Simulation summary

We ran HSE on a (001) slab of MnSi$_2$ (about 15 Å thick) and found that its calculated band gap is 0.00 eV.